Computed values

We ran r²SCAN on NaFr$_{2}$AsO$_{4}$ [P2$_{1}$/m] and found that its energy above the ground-state hull is 0.0 meV per atom, its density is 6.23 g/cm^3 and its DFT+SOC formation energy is -1.833 eV per atom.

We ran r2SCAN+U on TlMnC$_{2}$O$_{6}$ [P-1] and found that its energy above the ground-state hull is 0.0 meV per atom, its density is 4.84 g/cm^3 and its DFT+SOC formation energy is -1.564 eV per atom.

We ran r²SCAN on Ta$_{3}$P$_{6}$TeO$_{24}$ [R3] and found that its energy above the ground-state hull is 23 meV per atom, its E$_{coh}$ is 5.83 eV per atom, its density is 4.19 g/cm^3 and its DFT+SOC formation energy is -2.457 eV per atom.

We ran r2SCAN+U on URb$_{3}$Cl$_{6}$ [P2$_{1}$/c] and found that its energy above the ground-state hull is 20 meV per atom and its density is 3.27 g/cm^3.

When RbMoO2(AsO4) [Fddd] is calculated with r²SCAN, the energy above the ground-state hull is 0.0 meV per atom, the E$_{coh}$ is 4.80 eV per atom and the density is 4.03 g/cm^3.

When NbFr$_{3}$TeS$_{3}$ [R3m] is calculated with r2SCAN+rVV10, the energy above the ground-state hull is 45 meV per atom, the density is 5.16 g/cm^3 and the DFT+SOC formation energy is -1.303 eV per atom.

When Rb2FeNpO6 [Fm-3m] is calculated with r2SCAN+U, the energy above the ground-state hull is 129 meV per atom and the density is 6.71 g/cm^3.

When Cu$_{5}$Sr$_{2}$F$_{14}$ [C2/c] is calculated with r²SCAN, the energy above the ground-state hull is 22 meV per atom, the E$_{coh}$ is 4.19 eV per atom and the density is 4.86 g/cm^3.

When AlH$_{3}$ [Cmcm] is calculated with r²SCAN, the energy above the ground-state hull is 0.0 meV per atom, the E$_{coh}$ is 2.71 eV per atom and the density is 1.28 g/cm^3. Measurements on AlH3 (R-3c) find a cohesive energy of 2.67 eV per atom. Measurements on AlH3 (α, R-3c) find a density of 1.477 g/cm³.

When RbBiSe$_{2}$O$_{8}$ [P-3] is calculated with r²SCAN, the energy above the ground-state hull is 25 meV per atom, the E$_{coh}$ is 3.66 eV per atom, the density is 4.50 g/cm^3 and the DFT+SOC formation energy is -1.046 eV per atom.

When ReLi$_{2}$H$_{9}$ [Cm] is calculated with r²SCAN, the energy above the ground-state hull is 0.0 meV per atom, the E$_{coh}$ is 2.90 eV per atom, the density is 3.55 g/cm^3 and the DFT+SOC formation energy is -0.246 eV per atom.

When C$_{7}$H$_{4}$Ag$_{2}$O$_{6}$S [C2/c] is calculated with r2SCAN+rVV10, the energy above the ground-state hull is 236 meV per atom, the E$_{coh}$ is 5.01 eV per atom and the density is 3.41 g/cm^3.